According to DFT (r2SCAN), SrIr2B2 (space group Fddd) has a dimensionless electron–phonon coupling λel-ph of 0.188 and an electron mean free path λ (300 K) of 12.49 nm.
According to DFT (PBEsol), SnAu (space group P21/m) has a dimensionless electron–phonon coupling λel-ph of 0.672 and an electron mean free path λ (300 K) of 7.921 nm.
At the DFT (PBEsol) level, Zr2CO (space group Pmma) (lattice parameters set to Zr2CN values) shows a dimensionless electron–phonon coupling λel-ph of 0.346 and an electron mean free path λ (300 K) of 8.553 nm.
At the DFT (r2SCAN) level, Sc4BSe3 (space group Cmmm) shows a dimensionless electron–phonon coupling λel-ph of 0.231 and an electron mean free path λ (300 K) of 9.579 nm.
According to DFT (r2SCAN), Al6NbMo (space group Cmmm) has a dimensionless electron–phonon coupling λel-ph of 0.533 and an electron mean free path λ (300 K) of 4.030 nm.
According to DFT (r2SCAN), InRuLi2 (space group F-43m) has a dimensionless electron–phonon coupling λel-ph of 0.270 and an electron mean free path λ (300 K) of 9.168 nm.
At the DFT (r2SCAN) level, CuAu5 (space group Pmmm) shows a dimensionless electron–phonon coupling λel-ph of 0.219 and an electron mean free path λ (300 K) of 27.76 nm.